Task: estimate the r2SCAN+rVV10 result for tetragonal MgGeAs2 (I-42d).
Answer: max. k_t² 0.1 %, maximum longitudinal piezoelectric coefficient d33 1.3 pC/N, largest e33 over all crystal orientations 0.10 C/m2, maximum e31,f 0.09 C/m2, piezoelectric voltage coefficient g33 along the direction of its maximum 11.8 mV m/N and maximum piezoelectric energy-harvesting FOM (e31,f)²/(ε_0ε_r) 0.1 GPa

Q: What does a symmetry test for piezoelectricity give for rock-salt LiF?
A: The max. k_t² is 0.0 %, the maximum longitudinal piezoelectric coefficient d33 is 0.0 pC/N, the magnitude of the longitudinal piezoelectric coefficient d33 along c is 0.0 pC/N, the largest e33 over all crystal orientations is 0.00 C/m2, the maximum e31,f is 0.00 C/m2 and the piezoelectric voltage coefficient g33 along the direction of its maximum is 0.0 mV m/N.